{"formula": "CaTaNb2O6", "sg": "Amm2, #38", "xc": "MACE-MPA-0 (machine-learned potential)", "unit-cell volume [Å³]": 254.8, "number of atoms in the cell": 20, "volume per atom [Å³]": 12.74}